Calculations on La2 Mo1 O6 (I41/acd) with r2SCAN meta-GGA yield a mean linear thermal expansion (1000 K) of 11.5 ppm/K and a mean linear thermal expansion (1300 K) of 11.5 ppm/K. With r2SCAN meta-GGA, we obtain for Al3 Ga1 O6 (R-3) a mean linear thermal expansion (1300 K) of 8.7 ppm/K.